Calculated properties

At the HSE06 level, Li5ThP3 (Cmcm) shows a calculated least direct gap of 0.69 eV, a calculated band gap with spin-orbit coupling of 0.64 eV and a calculated least direct gap with spin-orbit coupling of 0.69 eV.
According to r2SCAN, YAgSb<sub>2</sub> (P4/nmm) has a spin polarisation of the current, negative for the minority spin of 0.00 %, a lowest plasma frequency of any direction of 1.93 eV, a highest plasma frequency of any direction of 5.33 eV, a resistivity times mean free path of 23.6 10⁻¹⁶ Ω m², a resistivity times mean free path, along the best axis of 17.6 10⁻¹⁶ Ω m² and a resistivity times mean free path, along the worst axis of 75.7 10⁻¹⁶ Ω m².